Computed values

Q: What does rVV10 give for HgGaBr4 (P-1)?
A: The volume of the unit cell (Z = 2) is 375.0 Å³.

Q: What does r2SCAN meta-GGA give for CoZnGe (P4/nmm)?
A: The volume of the conventional unit cell is 82.20 Å³ and the number of formula units Z is 2.